Simulation summary

Task: estimate the r2SCAN with HSE06 band edges result for substitutional tantalum on the molybdenum site (Ta_Mo) in AgMoO2(PO4) in P2_1/c, No. 14 (at (0.38, 0.6, 0.13) on a 4e lattice site).
Answer: (0/−) level relative to the valence band maximum 1.29 eV and (0/−) level's depth below the conduction band minimum 2.06 eV

Task: estimate the HSE06 with spin–orbit coupling result for conduction electrons in HfTiS6 in Pm, No. 6.
Answer: 600 K Seebeck coefficient when doped to 1e+18 carriers per cubic centimeter -618 uV/K, 600 K Seebeck coefficient when doped to 1e+19 carriers per cubic centimeter -420 uV/K, 600 K Seebeck coefficient when doped to 1e+20 carriers per cubic centimeter -225 uV/K and 600 K Seebeck coefficient when doped to 1e+21 carriers per cubic centimeter -67 uV/K

Task: estimate the r2SCAN+U result for Ag3Ni2F7 in I4/mmm.
Answer: Ni–F nearest-neighbor distance 1.97 Å and Ag–F nearest-neighbor distance 2.28 Å

Task: estimate the r²SCAN result for FeNi5Pd12 in Cmmm.
Answer: g(E_F) 0.72 per eV per atom

Task: estimate the HSE06 with spin–orbit coupling result for conduction electrons in K3NaP2O6F2 in P-3m1, No. 164.
Answer: 600 K Seebeck coefficient when doped to 1e+18 carriers per cubic centimeter -500 uV/K, 600 K Seebeck coefficient when doped to 1e+19 carriers per cubic centimeter -304 uV/K and 600 K Seebeck coefficient when doped to 1e+20 carriers per cubic centimeter -129 uV/K

Task: estimate the r2SCAN with HSE06's shift result for a-Hf24.1Al16O35.3N24.6 (remark: a learned potential made the glass).
Answer: calculated Tauc gap energy E_T 3.821 eV and index of refraction at 633 nm 2.231

Task: estimate the r2SCAN+rVV10 result for Tl2S3 in Cmc2_1, No. 36.
Answer: average net Bader charge per Tl atom 0.60 e and average net Bader charge per S atom -0.40 e

Q: What does r²SCAN give for ScSi in I4_1/amd, No. 141 (spin-unpolarized)?
A: The volume per atom is 18.0 Å³/atom.

Task: estimate the r²SCAN result for WTiO4 in I4_1md, No. 109.
Answer: formation energy per atom -2.64 eV/atom

Q: What does r²SCAN give for a neutral copper-site vacancy (V_Cu) in Ti3Cu2Ag in P4/nmm, No. 129?
A: The change in net spin moment caused by a single vacancy is 1.1 μ_B.

Task: estimate the WC result for Al3As2Sb in I-4m2 (-4.5% biaxial strain in the (001) plane).
Answer: calculated smallest direct gap 1.102 eV

Q: What does r²SCAN give for ScTi2N in Cmmm, No. 65?
A: The stiffness coefficient c44 is 45.3 GPa, the stiffness coefficient c55 is 72.1 GPa and the stiffness coefficient c66 is 85.1 GPa.